DFT results

[r²SCAN] orthorhombic La₂GaAs (space group Cmcm, no. 63), Ga 2p core electrons, reference: gallium, in space group 64: binding energy with respect to E_F = 1115.32 eV, core-level shift (CLS) = -1.08 eV, ΔBE (initial-state contribution) = -0.99 eV, screening correction to the initial-state core-level shift = -0.09 eV
[PET-OMat-S (machine-learned potential)] triclinic CuPbAsO₄ (space group P1̄, no. 2), +1.5% biaxial strain parallel to (001): V/N = 17 Å^3/atom
[r²SCAN] cubic ordered W₀.₅Mo₀.₅Cr₂ (space group F4̄3m, no. 216): nearest-neighbour Cr–Cr distance = 2.39 angstrom, distance between the nearest molybdenum and chromium atoms = 2.81 angstrom, distance between the nearest tungsten and chromium atoms = 2.81 angstrom
[r2SCAN+U] trigonal ZnNiSnF₆ (space group P312, no. 149): spacing between the uppermost valence band and the next one of like spin = 0.10 eV
[r²SCAN] Y2Pt2Ge (space group C2/c): Im ε_inter at ħω = 3 eV = 9.8, Im ε_inter at ħω = 5 eV = 8.7
[DD-RSH-CAM] orthorhombic AgCu₂PS₄ (space group Pmn2₁, no. 31), Mg incorporated on the Cu sublattice (MgCu) (remark: further charges may be stable): E(+/−) - E_VBM = 2.47 eV, E_CBM - E(+/−) = 0.39 eV
[r²SCAN] orthorhombic BaPt₂Ge₂ (space group Cmcm, no. 63): reflectance at 450 nm = 40 %, reflectance at 550 nm = 48 %, reflectance at 633 nm = 52 %, reflectance at 650 nm = 52 %
[r²SCAN] Zn2(BO3)(OH) (space group P21) (remark: signs depend on the cell's orientation): r32^ion = -0.74 pm/V, r12^ion = -0.83 pm/V, r43^ion = -0.44 pm/V, r63^ion = -0.22 pm/V, r22^ion = -0.70 pm/V, r52^ion = -0.09 pm/V
[r²SCAN] orthorhombic LiCe₂HfS₅ (space group Cmc2₁, no. 36): distance between the nearest lithium and sulfur atoms = 2.28 angstrom, distance between the nearest hafnium and sulfur atoms = 2.43 angstrom, distance between the nearest cerium and sulfur atoms = 2.87 angstrom
[SevenNet-l3i5 (machine-learned potential)] CdZn3O4 (space group R3m), -0.8% biaxial strain in the (11-20) plane: lowest Γ-point phonon frequency excluding acoustic modes (imaginary reported as negative) = 44.19 1/cm
[r2SCAN with HSE06 band edges] orthorhombic MgSe₂O₅ (space group Pbcn, no. 60), H at an interstitial site (Hᵢ): emission FWHM at 300 K for hole capture in charge state 0 = 0.74 eV
[r2SCAN+rVV10] monoclinic RbLuMgTe₃ (space group P2₁/m, no. 11): occupied Te 5s band center relative to the valence band maximum = -10.27 eV, Te 5p orbital occupancy per atom = 4.9, occupied Te 5p band center relative to the valence band maximum = -1.80 eV